First-principles data

1. BaTi2Bi2 (I4/mmm): r2SCAN E_form -0.56 eV/atom
2. orthorhombic AuNa₂As (Cmcm): r2SCAN shifted to the HSE06 gap static refractive index n(0) 3.51, optical dielectric constant 12.3, refractive index at 589 nm 3.03, Δn(λ → ∞) 1.616, birefringence (λ = 589 nm) 2.421, E_onset (direct absorption, α = 1/μm) 1.04 eV
3. Zn4O(AsO4)2 (P21/c): r2SCAN ε_STH − ε_VBM 1.95 eV, hole self-trapping energy 0.846 eV
4. orthorhombic NiMgTb (Cmcm): r2SCAN centroid of the Tb-projected phonon DOS 94 1/cm, centroid of the Mg-projected phonon DOS 180 1/cm, centroid of the Ni-projected phonon DOS 135 1/cm
5. CaMg2BiP (P3m1): r2SCAN+rVV10 nearest-neighbour Mg–P distance 2.60 angstrom, nearest-neighbour Mg–Bi distance 2.81 angstrom, nearest-neighbour Ca–P distance 3.10 angstrom
6. tetragonal In₃Li (I4/mmm): r2SCAN+rVV10 DOS within ~0.2 eV of EF 0.328 states/eV per atom, mean carrier speed at the Fermi energy 12.35 10⁵ m/s
7. VP4O12 (C2/c): r2SCAN+U mean V Bader volume 6.8 Å3, mean P Bader volume 2.9 Å3, mean O Bader volume 16.2 Å3
8. rhombohedral calcium uranate: r2SCAN+rVV10 net magnetic moment μ 0.00 μB/atom
9. orthorhombic Au₂Cu₈Pt (Immm): r2SCAN mean Pt Bader volume 17.6 Å3, mean Cu Bader volume 11.4 Å3, mean Au Bader volume 20.2 Å3
10. K2EuSi4O10 (P-1): r2SCAN largest sphere-integrated spin magnetic moment 6.64 μ_B
11. tetragonal SnHfO₄ (I4₁md): r2SCAN hole effective mass in the ab plane 1.8 m_0, mh* (∥ c) 2.0 m_0
12. orthorhombic VTe₃ (Cmcm), external pressure of 0.5 GPa: rev-vdW-DF2 calculated energy gap 0.00 eV
13. tetragonal GaAuCu (I4mm): r2SCAN bare intraband plasma frequency ħω_p 8.04 eV, smallest eigenvalue of the unscreened plasma frequency tensor 7.71 eV, lowest bulk plasmon energy 11.65 eV, −Re(ε)/Im(ε) at a wavelength of 633 nm 1.8, fraction of incident sunlight absorbed by an opaque specimen 25 %, luminous transmittance of a 10 nm thick film 38 %
14. Zn2GeSiP4 (I-4), at 300 K: r2SCAN lattice thermal conductivity κL of an individual 100 nm crystallite along the a axis 7.7 W/m·K, b-axis κph within one 100 nm crystallite 7.7 W/m·K, c-axis κph within one 100 nm crystallite 6.9 W/m·K
15. PdCu2 (I4/mmm), (001) surface, 13.4 Å film: r2SCAN surface energy per unit area 1.86 J/m^2
16. rhombohedral CuEuF₆ (R-3): r2SCAN net magnetic moment μ 0.00 μB/atom
17. La2Ga2Sn (P4/mbm): r2SCAN La-site Vzz -8.90 ×10²¹ V/m², ηQ(La) 0.97, modulus of the lanthanum nuclear quadrupole coupling e²Qq/h 44.3 MHz, highest La NQR frequency 8.53 MHz, Ga-site Vzz -8.97 ×10²¹ V/m², ηQ(Ga) 0.68
18. trigonal V₂Ba₂F₁₁ (P3₂): r2SCAN+U E_hull 105 meV/atom, density 3.65 g cm⁻³
19. HgIn5Br6 (C2/m): r2SCAN+rVV10 volume 31.9 Å^3/atom
20. TeO3 (R-3c): r2SCAN single-axis rms displacement u_rms (Te, 298 K) 0.048 angstrom, single-axis rms displacement u_rms (O, 298 K) 0.073 angstrom
21. monoclinic Ag₃SiCl₂F₆ (C2/m): r2SCAN volume 15.2 Å^3/atom
22. film of AgCuS(010) on InGaN₂(100) [wurtzite (11-20)]: r2SCAN+rVV10 W_sep 1.22 J/m^2, shortest nearest-neighbor distance across the interface 1.74 angstrom, interface dipole Δ 1.24 eV
23. cubic Zn₃Zr₃N (Fd-3m): r2SCAN partial DOS of Zr 4d states at EF per eV and Zr atom 0.99, partial DOS of Zn 3d states at EF per eV and Zn atom 0.016, partial DOS of N 2p states at EF per eV and N atom 0.060
24. InAlPAs (P3m1): PET-OMAD-S (machine-learned potential) Hill shear modulus 31.75 GPa, Hill-averaged Young's modulus 81.84 GPa, elastic tensor component C11 109.1 GPa, elastic tensor component C12 47.51 GPa, elastic tensor component C13 34.68 GPa, elastic tensor component C33 130.0 GPa